We ran r2SCAN on cubic O<sub>6</sub>PtRa<sub>2</sub>Sr (Fm-3m, #225) and found that its density of states within about 0.4 eV of the Fermi level is 0.668 states/eV per atom. When La2NiSb (Pnma) (+1% uniaxial strain along [001]) is calculated with r2SCAN, the density of states within about 0.4 eV of the Fermi level is 0.744 states/eV per atom, the energy relative to the unstrained cell is 0.459 meV/atom and the uniaxial stress, positive in tension is 0.479 GPa. When tetragonal InIr<sub>2</sub>U<sub>2</sub> (P4/mbm, #127) is calculated with HISS, the density of states within about 0.4 eV of the Fermi level is 0.514 states/eV per atom, the spin polarisation near the Fermi level is 14.74 % and the largest spin moment on one atom is 1.916 μB. When orthorhombic Hf<sub>2</sub>O (Pnnm, #58) is calculated with r2SCAN+rVV10, the density of states within about 0.4 eV of the Fermi level is 0.316 states/eV per atom. We ran r2SCAN+SOC on a Be<sub>Ru</sub> center in CsCl-type AlRu (site fraction 1/16) and found that its density of states within about 0.4 eV of the Fermi level is 0.635 states/eV per atom. When tetragonal AuCaCu<sub>2</sub>Y<sub>2</sub> (I4mm, #107) (at the lattice parameters of CaY<sub>2</sub>Pt<sub>2</sub>Au) is calculated with HSE06, the density of states within about 0.4 eV of the Fermi level is 0.517 states/eV per atom. When a neutral H<sub>i</sub> center in cubic NiSn<sub>2</sub> (Fm-3m, #225) (24-atom supercell) is calculated with r2SCAN+SOC, the density of states within about 0.4 eV of the Fermi level is 0.351 states/eV per atom. When a Pb<sub>Sb</sub> center in tetragonal La<sub>4</sub>SbSe<sub>3</sub> (I4/mmm, #139) (site fraction 1/5) is calculated with HSE06, the density of states within about 0.4 eV of the Fermi level is 0.420 states/eV per atom. When monoclinic La<sub>3</sub>O<sub>6</sub>Sc<sub>2</sub>Y (C2/m, #12) (+1% strain along the [001] axis, no transverse cell relaxation) is calculated with r2SCAN, the density of states within about 0.4 eV of the Fermi level is 0.334 states/eV per atom, the energy relative to the unstrained cell is 1.150 meV/atom and the uniaxial stress, positive in tension is 2.046 GPa. We ran r2SCAN on β-NV<sub>2</sub> and found that its density of states within about 0.4 eV of the Fermi level is 0.576 states/eV per atom. We ran HSE06 on a neutral Ir-on-Zn antisite (next to 4 Ir and 8 Zn) in IrAu2Zn5 (C2/m) (32-atom cell) and found that its density of states within about 0.4 eV of the Fermi level is 0.207 states/eV per atom. When trigonal Te<sub>6</sub>TiWZr (P-31c, #163) is calculated with rev-vdW-DF2, the density of states within about 0.4 eV of the Fermi level is 0.616 states/eV per atom and the energy relative to the P312 order is -0.903 meV/atom. We ran HSE03 on monoclinic AgAl<sub>8</sub>IrPt<sub>4</sub> (P2/m, #10) and found that its density of states within about 0.4 eV of the Fermi level is 0.224 states/eV per atom. We ran MVS on a Bi<sub>Ta</sub> center in trigonal NTaV (P3m1, #156) (site fraction 1/9) and found that its density of states within about 0.4 eV of the Fermi level is 0.607 states/eV per atom. We ran BEEF-vdW on a neutral Va<sub>Os</sub> center in tetragonal O<sub>3</sub>OsPb (I4<sub>1</sub>/amd, #141) (40-atom supercell) and found that its density of states within about 0.4 eV of the Fermi level is 0.599 states/eV per atom. When a Ge<sub>As</sub> center in orthorhombic AsCu<sub>3</sub>S<sub>2</sub>Se<sub>2</sub> (Fmm2, #42) (site fraction 1/4) is calculated with HSE06, the density of states within about 0.4 eV of the Fermi level is 0.241 states/eV per atom. We ran r2SCAN+rVV10 on monoclinic Ca<sub>2</sub>Co<sub>3</sub>O<sub>8</sub> (C2/m, #12) and found that its density of states within about 0.4 eV of the Fermi level is 0.271 states/eV per atom, its spin polarisation near the Fermi level is -96.51 % and its largest spin moment on one atom is 0.718 μB. When rhombohedral Ni<sub>6</sub>Zr<sub>7</sub> (R-3m, #166) is calculated with HSE06, the density of states within about 0.4 eV of the Fermi level is 0.766 states/eV per atom. When NbIr5 (P2/m) is calculated with PBEsol, the density of states within about 0.4 eV of the Fermi level is 0.679 states/eV per atom, the shear modulus (Hill average) is 218.3 GPa, the Young's modulus (Hill average) is 543.2 GPa, the Poisson's ratio (Hill average) is 0.244, the longitudinal speed of sound in a polycrystal is 5.653 km/s and the transverse speed of sound in a polycrystal is 3.290 km/s. When rhombohedral SSbSc<sub>2</sub> (R-3m, #166) is calculated with r2SCAN, the density of states within about 0.4 eV of the Fermi level is 0.441 states/eV per atom. When orthorhombic Co<sub>4</sub>MoNb<sub>5</sub>Ni<sub>2</sub> (Imm2, #44) is calculated with TM, the density of states within about 0.4 eV of the Fermi level is 0.961 states/eV per atom, the spin polarisation near the Fermi level is 10.26 % and the largest spin moment on one atom is 0.967 μB. When hexagonal Al<sub>3</sub>NiPdPtZr<sub>3</sub> (P-6, #174) is calculated with PBEsol, the density of states within about 0.4 eV of the Fermi level is 0.491 states/eV per atom. When a S<sub>C</sub> center (site 2 of 2) in orthorhombic C<sub>3</sub>MoTi<sub>3</sub> (Cmcm, #63) (site fraction 1/12) is calculated with r2SCAN, the density of states within about 0.4 eV of the Fermi level is 0.377 states/eV per atom. When trigonal B<sub>6</sub>TaTi<sub>2</sub> (P-31m, #162) is calculated with TASK, the density of states within about 0.4 eV of the Fermi level is 0.205 states/eV per atom.